First-principles data

K2CuPdF6 in I4/mmm
functional: DFT (r2SCAN)
total magnetic moment per formula unit: 0.00 μB

(H3O)Ti2O3(HF)F3·2H2O in P21
functional: r²SCAN+rVV10
total spin moment per formula unit: 0.00 μB

ScSiTe3 in R-3
functional: r²SCAN+rVV10
magnetic moment: 0.00 μB per formula unit

LiScSn3O8 in P6_3mc
functional: hybrid DFT (HSE06)
net moment per formula unit: 0.00 μB